Simulation summary

1. Ni3AgCuIn3 (space group Pmm2), in the unit cell of Ni3AgCuAl3: r2SCAN mean nearest-neighbour (NN) spacing 2.435 angstrom, average distance from the In site to its 12 nearest neighbors 2.669 angstrom
2. MgZnPb2Br8 (space group C2/m), [010] axis strained by -4.5%, remaining dimensions unchanged: r²SCAN+D3(BJ) mean nearest-neighbour (NN) spacing 2.710 angstrom, min. Mg–1NN distance 2.669 angstrom, longest Mg–X distance (X = first-shell neighbor) 2.709 angstrom
3. hexagonal molybdenum monophosphide, shear strain of +2.25% between the [11-20] and [1-100] directions: r2SCAN mean nearest-neighbour (NN) spacing 2.447 angstrom, min. Mo–1NN distance 2.447 angstrom, longest Mo–X distance (X = first-shell neighbor) 2.460 angstrom
4. TiCo2Al2(110) slab (space group I4mm), thickness t = 11.9 Å: r2SCAN mean nearest-neighbour (NN) spacing 2.418 angstrom, height difference between the highest and lowest nuclei in the film 10.20 angstrom, shortest interatomic distance d_min 2.359 angstrom
5. W3BC3 (space group Imm2), in the unit cell of V3BC3: r2SCAN mean nearest-neighbour (NN) spacing 1.861 angstrom, average distance from the W site to its first coordination shell 2.344 angstrom
6. CaPd2Sn(10-10) slab (space group P6_3/mmc), thickness t = 3.9 Å: r2SCAN mean nearest-neighbour (NN) spacing 2.697 angstrom, height difference between the highest and lowest nuclei in the film 2.634 angstrom, shortest interatomic distance d_min 2.679 angstrom
7. LaBiTe (space group Pnma), (100) surface, 4.0 Å film: r2SCAN mean nearest-neighbour (NN) spacing 3.296 angstrom, height difference between the highest and lowest nuclei in the film 2.703 angstrom, shortest interatomic distance d_min 3.249 angstrom
8. WPt2 (space group Immm), +3% biaxial strain parallel to (001), zero out-of-plane strain: r2SCAN mean nearest-neighbour (NN) spacing 2.743 angstrom, min. Pt–1NN distance 2.720 angstrom, longest Pt–X distance (X = first-shell neighbor) 2.869 angstrom
9. Nb2Cu (space group P2_1/m), in the unit cell of V2Cu: r2SCAN mean nearest-neighbour (NN) spacing 2.444 angstrom, average distance from the Nb site to its 14 nearest neighbors 2.744 angstrom
10. Sr2Pt2Sn(010) slab (space group C2/c), thickness t = 8.9 Å: r2SCAN mean nearest-neighbour (NN) spacing 2.816 angstrom, height difference between the highest and lowest nuclei in the film 7.671 angstrom, shortest interatomic distance d_min 2.622 angstrom
11. Zr5Al3 (space group I4/mcm), -2.25% uniaxial strain along [001], other dimensions held: r2SCAN mean nearest-neighbour (NN) spacing 2.821 angstrom, min. Al–1NN distance 2.634 angstrom, longest Al–X distance (X = first-shell neighbor) 3.085 angstrom
12. Ti2Se3(10-11) slab (space group R-3c), thickness t = 5.2 Å: r2SCAN mean nearest-neighbour (NN) spacing 2.504 angstrom, height difference between the highest and lowest nuclei in the film 3.420 angstrom, shortest interatomic distance d_min 2.457 angstrom
13. RbYIn2Br6 (space group R3), +1.6% biaxial strain parallel to (10-10), zero out-of-plane strain: HSE06 mean nearest-neighbour (NN) spacing 2.961 angstrom, min. In–1NN distance 3.207 angstrom, longest In–X distance (X = first-shell neighbor) 3.615 angstrom
14. titanium(III) nitride (space group Cmcm), in the unit cell of MoN: r2SCAN mean nearest-neighbour (NN) spacing 2.172 angstrom, average distance from the Ti site to its 6 nearest neighbors 2.174 angstrom
15. ordered Sn0.25Ge0.75O2 (space group C2/m), [100] axis strained by +2%, remaining dimensions unchanged: r2SCAN mean nearest-neighbour (NN) spacing 1.908 angstrom, min. Ge–1NN distance 1.882 angstrom, longest Ge–X distance (X = first-shell neighbor) 1.980 angstrom
16. Pd3Ga2 (space group P-3m1), on the lattice of Au3Ga2: r2SCAN mean nearest-neighbour (NN) spacing 2.648 angstrom, average distance from the Pd site to its first coordination shell 2.870 angstrom
17. AgCoCl3 (space group Cmc21), sheet, 1 layer: HSE06+D3 (remark: not the ground state) mean nearest-neighbour (NN) spacing 2.342 angstrom, thickness d from the bottommost to the topmost atom 8.229 angstrom, lattice constant a 3.784 angstrom, unit-cell parameter b 6.338 angstrom
18. CsPbO6I (space group P312), in the unit cell of CsGeO6I: HSE06 mean nearest-neighbour (NN) spacing 2.003 angstrom, average distance from the Pb site to its 6 nearest neighbors 2.093 angstrom
19. MgAg2TiS4(100) slab (space group I-4), thickness t = 5.6 Å: HSE06 mean nearest-neighbour (NN) spacing 2.318 angstrom, height difference between the highest and lowest nuclei in the film 4.379 angstrom, shortest interatomic distance d_min 2.251 angstrom
20. RuCo4Ni3(110) slab (space group Pmm2), thickness t = 8.1 Å: PBEsol mean nearest-neighbour (NN) spacing 2.414 angstrom, height difference between the highest and lowest nuclei in the film 6.116 angstrom, shortest interatomic distance d_min 2.380 angstrom
21. Pb2ScBiO6 (space group R-3), [0001] axis strained by +1.5%, remaining dimensions unchanged: HSE06 mean nearest-neighbour (NN) spacing 2.194 angstrom, min. Sc–1NN distance 2.120 angstrom, longest Sc–X distance (X = first-shell neighbor) 2.120 angstrom
22. CaScCuSe3(001) slab (space group P2_1/m), thickness t = 16.9 Å: HSE06 mean nearest-neighbour (NN) spacing 2.620 angstrom, height difference between the highest and lowest nuclei in the film 14.94 angstrom, shortest interatomic distance d_min 2.436 angstrom
23. NbAu2Ag(11-20) slab (space group R3m), thickness t = 4.4 Å: r2SCAN mean nearest-neighbour (NN) spacing 2.748 angstrom, height difference between the highest and lowest nuclei in the film 2.903 angstrom, shortest interatomic distance d_min 2.503 angstrom
24. SbRh3 (space group Pm-3m), +2.4% biaxial strain parallel to (001), zero out-of-plane strain: r2SCAN mean nearest-neighbour (NN) spacing 2.810 angstrom, min. Sb–1NN distance 2.810 angstrom, longest Sb–X distance (X = first-shell neighbor) 2.843 angstrom